According to GAM, AuCu2GaS4 (gold copper gallium sulfide) [C2] (remark: doubtful: it includes the strain energy of another functional's geometry) has a configurational energy (I-42m ordering taken as zero) of -0.055 meV atom⁻¹. According to TPSS, HfTi2Pt4Sb4 [Aem2] (remark: doubtful: it includes the strain energy of another functional's geometry) has a configurational energy (I-42m ordering taken as zero) of -3.318 meV atom⁻¹. At the SevenNet-l3i5 (machine-learned potential) level, ordered NaIn0.5Ga0.5Te2 [Pmm2] shows a configurational energy (I-42m ordering taken as zero) of 3.049 meV atom⁻¹.